| Compound | Space group | Theory | Result |
|---|---|---|---|
| Mg₃RuPd₂Si₃ (magnesium ruthenium palladium silicide) | P6̄2m | GGA-PBEsol | unit cell volume 134.9 Å³; number of atoms in the cell 9; volume per atom 14.99 Å³ |
| B20 RuGe | P2₁3 | GGA-PBEsol | volume of the unit cell 112.6 Å³; number of formula units Z 4 |
| BiAuRb₂Cs₃Sb | R3m | LDA | conventional cell volume (hexagonal axes, 24 atoms) 941.9 Å³ |
| dimorphite (As4S3) | Pnma | vdW-DF2 | volume of the conventional unit cell (28 atoms) 864.1 Å³ |
| Sr₂RhPtGa₄ intermetallic | Amm2 | r²SCAN | conventional cell volume (Z = 2) 344.3 Å³ |
| Li₅Mg₄Hg intermetallic | P2/m | r²SCAN | unit cell volume (10 atoms) 197.6 Å³ |
| HgTe₂ (mercury telluride) | P4̄m2 | r2SCAN+rVV10 | unit cell volume 94.74 Å³; number of atoms in the cell 3 |
| CaAu₂Ge₂ (calcium gold germanide) | I4/mmm | r²SCAN | conventional cell volume 208.2 Å³; number of formula units Z 2 |
| La₂Ir₅Ge₄ (lanthanum iridium germanide) | Fmmm | r²SCAN | unit cell volume (Z = 4) 830.7 Å³ |
| Ca₂SOCl₂ | C2 | r2SCAN+D3(BJ) | volume of the unit cell 267.7 Å³; number of atoms in the cell 12; volume per atom 22.31 Å³ |
| MoCrLaCaO₆ | Pc | r2SCAN+U | unit cell volume (20 atoms) 239.4 Å³ |
| TiPdGe (titanium palladium germanide) | P6̄2m | r²SCAN | cell volume V (9 atoms) 140.2 Å³ |
| K₂NiF₆ (potassium nickel fluoride) | Fm3̄m | r2SCAN+rVV10 | unit cell volume (36 atoms) 500.4 Å³; volume per atom 13.90 Å³ |
| YInIr₂O₇ (yttrium indium iridium oxide) | Imma | r²SCAN | unit cell volume 511.5 Å³; number of formula units Z 4; volume per atom 11.62 Å³ |
| KTh₂V₃O₁₂ (potassium thorium vanadium oxide) | C2/c | r2SCAN+U | volume of the conventional unit cell 1053 Å³; number of atoms in the cell 72; volume per atom 14.62 Å³ |
| CrAm₃N₅ (chromium americium nitride) | I4/mcm | r²SCAN | volume of the unit cell 474.8 Å³; number of formula units Z 4 |
| Cs2RhH5 | P4/mmm | r²SCAN | unit-cell volume 160.8 Å³; number of atoms in the cell 8 |
| SnSi3O8 | R3m | GGA-PBEsol | cell volume V (hexagonal axes) 712.8 Å³; number of formula units Z 3; volume per atom 19.80 Å³ |
| SrClI | P4/nmm | r²SCAN | cell volume 192.2 Å³; number of atoms in the cell 6 |
| ZrTa₂Nb₂ intermetallic | C2/m | PET-OMAD-S (machine-learned potential) | unit-cell volume 183.0 Å³; number of formula units Z 2; volume per atom 18.30 Å³ |
| W₂S₃Se | P2/m | rev-vdW-DF2 | cell volume V (12 atoms) 223.7 Å³; volume per atom 18.65 Å³ |
| Ca₂MnIr₄Ga₃ intermetallic | P4̄m2 | r²SCAN | unit cell volume (Z = 1) 181.2 Å³ |
| Ag3CuI3Br | R3m | r2SCAN+rVV10 | cell volume (hexagonal axes, Z = 3) 748.8 Å³ |
| MgTi₂C (magnesium titanium carbide) | R3̄m | GGA-PBEsol | volume of the unit cell (hexagonal axes) 180.3 Å³; number of formula units Z 3 |
| MnFe₃ intermetallic | P4/mmm | MACE-MPA-0 (machine-learned potential) | volume of the unit cell 45.85 Å³; number of formula units Z 1; volume per atom 11.46 Å³ |
| Al₇P₂As₃Sb₂ | R3m | PET-OMAD-S+D3(BJ) (machine-learned potential) | unit cell volume (hexagonal axes, Z = 3) 969.3 Å³; volume per atom 23.08 Å³ |
| SrIn₂SnO₆ (strontium indium tin oxide) | R3̄ | GGA-PBEsol | unit cell volume (hexagonal axes, Z = 3) 466.5 Å³; volume per atom 15.55 Å³ |
| Mn₂Li₂Si₄O₁₁ | P1̄ | r2SCAN+U | volume of the unit cell 432.4 Å³; number of formula units Z 2 |
| ThGeO4 | I41/amd | HSE | unit-cell volume 343.4 Å³; number of formula units Z 4 |
| Rb2NaAsCl6 | Fm-3m | r²SCAN | unit cell volume 1114 Å³; number of formula units Z 4 |
| β-quartz GeO₂ | - | GGA-PBE | volume of the conventional unit cell 151.7 Å³; number of formula units Z 3; volume per atom 16.86 Å³ |
| Ag₂Cr₃TaS₈ (silver chromium tantalum sulfide) | R3̄m | r²SCAN | unit cell volume (hexagonal axes) 810.6 Å³; number of formula units Z 3 |